Simulation summary

Rb₂VO₃ (rubidium vanadium oxide) in Cmcm; r²SCAN+U; unit cell volume (Z = 4): 408.7 Å³
Al₂BN₃ in I4̄m2; r²SCAN; unit cell volume: 106.0 Å³; number of atoms in the cell: 12
ScCa₂BiO₆ (scandium calcium bismuth oxide) in R3; mBEEF; unit cell volume (hexagonal axes, 30 atoms): 406.3 Å³
Mg₄ZrTaFe₂Rh₈ in I4/mmm; PBEsol; unit cell volume (32 atoms): 467.1 Å³
intermetallic MgHfRh₄Zn₂ in P4/mmm; r²SCAN; unit cell volume: 116.0 Å³; number of formula units Z: 1
intermetallic AgSnBi in F4̄3m; BLYP; unit cell volume: 368.5 Å³; number of formula units Z: 4
MgZnTe₂ (magnesium zinc telluride) in P3̄1m; LDA; unit cell volume: 291.2 Å³; number of formula units Z: 3
intermetallic CuPd₃Ni₄ in R3̄m; EAM (force field); unit cell volume (hexagonal axes): 306.2 Å³; number of atoms in the cell: 24
cubic CaTiO₃; PBE; unit cell volume: 58.58 Å³; number of atoms in the cell: 5
Ge₂SnN₄ in R3m; PET-MAD-S 1.6 (machine-learned potential); unit cell volume (hexagonal axes): 462.8 Å³; number of atoms in the cell: 42
Sn7Si5 in P3m1; PBEsol; unit cell volume: 335.5 Å³; number of atoms in the cell: 12
CaH2 in Fm-3m; PBE+D3; unit cell volume: 150.7 Å³; number of atoms in the cell: 12; volume per atom: 12.56 Å³
MoBe31C16 in I-43m; r²SCAN; unit cell volume: 677.8 Å³; number of atoms in the cell: 96
RhSiSe in Pbca; r²SCAN+rVV10; unit cell volume (Z = 8): 403.4 Å³; volume per atom: 16.81 Å³
2H-Ag; HSE12; unit cell volume (2 atoms): 35.62 Å³
Au₂GeV₂Se₄ in P2₁/c; r²SCAN+rVV10; unit cell volume (Z = 4): 700.2 Å³